Computed values

[PBEsol] Li17CoO18 in R3m, far pair (remark: doubtful: the cell isn't fully relaxed): theoretical largest E_g near the Fermi energy = 0.769 eV, theoretical HOMO-LUMO energy gap ΔE_HL = 0.000 eV
[r2SCAN] SrRhSn in P4/nmm: 11 component of the elastic stiffness tensor in Voigt notation = 100 GPa, 12 component of the elastic stiffness tensor in Voigt notation = 30.8 GPa, 13 component of the elastic stiffness tensor in Voigt notation = 36.3 GPa, 33 component of the elastic stiffness tensor in Voigt notation = 64.5 GPa, 44 component of the elastic stiffness tensor in Voigt notation = 23.9 GPa, 66 component of the elastic stiffness tensor in Voigt notation = 34.3 GPa
[DD-r²SCANH] alpha-sodium metaaluminate: offset of the lowest direct gap above the band gap computed with DD-r²SCANH = 0.00 eV
[r2SCAN] Cd4MgS5 in I-4m2: directional harmonic mean hole mass ⟨1/m_h*⟩⁻¹ = 0.467 m_0
[r²SCAN+U] ZnNiCr4O8 in Cm: 46 component of the elastic stiffness tensor in Voigt notation = 8.5 GPa
[r2SCAN] CuAl5Se8 in C2: Frohlich mass (hole) = 1.9 m_0, electron Fröhlich mass = 0.27 m_0
[r2SCAN] dhcp gold: shear modulus = 20.6 GPa, Young's modulus of elasticity = 59.2 GPa, Poisson ratio (ν) = 0.44, volumetric mass density = 18.6 g/cc, B = 153 GPa, universal anisotropy index (5G_V/G_R + K_V/K_R − 6) = 0.67; vs experimental value: Au (Fm-3m): shear modulus = 27.5 GPa, density = 19.283 g/cm³ (single crystal, 296.5 K), bulk modulus = 173.2 GPa (300 K); Au (fcc, Fm-3m): Young's modulus = 78 GPa, Poisson's ratio = 0.42
[r2SCAN] Rb2Cd3(SO4)3(OH)2·2H2O in Cmc21: Rb 4p orbital occupancy per atom = 6.0, mean energy of the filled rubidium 4p states measured from the valence band edge = -8.53 eV, Cd 4d orbital occupancy per atom = 10, mean energy of the filled cadmium 4d states measured from the valence band edge = -5.93 eV, H 1s orbital occupancy per atom = 0.3, mean energy of the filled hydrogen 1s states measured from the valence band edge = -6.66 eV
[DD-RSH-CAM] orthorhombic BWO in Pca21, chromium atom occupying a tungsten lattice site (Cr_{W}): (−3/−4) defect level above the top of the valence band = 3.41 eV, (−3/−4) defect level below the bottom of the conduction band = 0.55 eV
[HSE06] Zr8Ga4CN3 in P-3m1, neutral gallium vacancy defect (Vac_{Ga}) (site 2 of 2), supercell size: 48 atoms: density of states within about 0.4 eV of the Fermi energy = 0.310 states/eV per atom
[r2SCAN] Ni2CuAl in Cmmm: Ni 3d orbital occupancy per atom = 9.0, occupied Ni 3d band center relative to the Fermi level = -2.02 eV, Cu 3d orbital occupancy per atom = 9.7, occupied Cu 3d band center relative to the Fermi level = -3.10 eV, Al 3p orbital occupancy per atom = 2.5, occupied Al 3p band center relative to the Fermi level = -4.45 eV
[r²SCAN with HSE06's shift] amorphous silicon boron aluminum oxide (B/(Si+B+Al) = 0.16, Al/(Si+B+Al) = 0.11) (remark: a learned potential made the glass): theoretical Tauc-plot optical bandgap = 7.410 eV, RI at 633 nm = 1.470
[PBEsol] RuCuZn in P4/nmm: bulk modulus K = 178 GPa
[r²SCAN+rVV10] amorphous silicon barium yttrium oxide (Ba/(Si+Ba+Y) = 0.38, Y/(Si+Ba+Y) = 0.09) (remark: a learned potential made the glass): gravimetric density = 4.064 g/cc, Young's modulus of elasticity = 57.812 GPa, cation coordination number (mean) = 5.641, average distance between bonded atoms = 2.312 Å, energy of formation = -3.243 eV/atom
[r2SCAN] La2Pd12Si7 (21-31) surface in P-3: surface energy γ = 1.28 J/m^2
[r2SCAN] Y6ScAl2 in C2/m: theoretical band gap = 0.00 eV
[r²SCAN+rVV10] interface between Nb (110) and YF3 (111): interlayer distance at the interface = 2.06 Å
[r²SCAN+U] V4O7F5 in P1: VB1–VB2 splitting in the spin channel of the VBM = 1.02 eV
[r²SCAN+rVV10] Cs3LiNp3S8 in R-3m: magnetization M = 0.00 μB per atom
[r2SCAN] LaAlZrO5 in C2: cell volume per atom = 11.5 A^3/atom
[r2SCAN] RbFeSe2 in C2/c: heat of formation = -0.90 eV/atom
[r²SCAN+rVV10] Ga3MoTe5 in P312: volumetric mass density = 5.86 g/cc, formation energy ΔE_cp relative to the most competing phases = 14 meV per atom, cohesive energy of the solid = 3.43 eV/atom
[r2SCAN] AgN3O4 in Pbca: heat of formation = 0.03 eV/atom
[r2SCAN] Ca2Au2Ga3 in C2/m: mean atoms-in-molecules (AIM) basin volume for Ca = 14.0 Å3, mean atoms-in-molecules (AIM) basin volume for Au = 28.1 Å3, mean atoms-in-molecules (AIM) basin volume for Ga = 19.9 Å3